YCrRh4Ga2 [P4/mmm] | DFT (r2SCAN) | magnetic moment: 0.00 Bohr magnetons per atom